Al$_{2}$MoN$_{4}$ in #122 by DFT-r2SCAN => volume of the unit cell 331.5 Å³, number of atoms in the cell 28, volume per atom 11.84 Å³
CdZnP4 in Pc by DFT-r2SCAN => unit cell volume 257.3 Å³, number of formula units Z 2
Ca$_{2}$Ni in #2 by PET-OMat-S (machine-learned potential) => cell volume 171.4 Å³, number of atoms in the cell 6
Y$_{3}$Si in #221 by mBEEF => volume of the unit cell (4 atoms) 101.4 Å³
Mn$_{2}$FeGaN in #12 by DFT-r2SCAN => unit cell volume 119.6 Å³, number of formula units Z 2
CrNi5Rh6 in Cmmm by DFT-r2SCAN => unit cell volume (24 atoms) 301.2 Å³
LiH$_{3}$S$_{2}$ in #12 by r²SCAN+D3(BJ) => unit cell volume 387.6 Å³, number of atoms in the cell 24
BaAg$_{2}$SnGe in #107 by DFT-PBEsol => cell volume (Z = 2) 240.1 Å³
Mg$_{2}$Zn$_{3}$Se$_{5}$ in #160 by DFT-PBEsol => cell volume V (hexagonal axes) 714.2 Å³, number of formula units Z 3, volume per atom 23.81 Å³
LiNi$_{6}$In$_{13}$ in #119 by DFT-r2SCAN => cell volume V (Z = 2) 767.2 Å³
Ag4Zn in Immm by DFT-r2SCAN => volume of the unit cell 166.5 Å³, number of formula units Z 2
Sn$_{7}$ZnSe$_{8}$ in #8 by rev-vdW-DF2 => cell volume V 860.9 Å³, number of formula units Z 2
MgRhPdGa in #216 by DFT-r2SCAN => volume of the conventional unit cell 228.8 Å³, number of atoms in the cell 16
TiNbAlC in P63mc by DFT-r2SCAN => cell volume (Z = 2) 113.3 Å³
NaPS in #11 by DFT (LDA) => cell volume 126.5 Å³, number of atoms in the cell 6
Ti$_{2}$MnRh$_{2}$CoAl$_{2}$ in #115 by DFT-HSE06 => cell volume V 104.0 Å³, number of formula units Z 1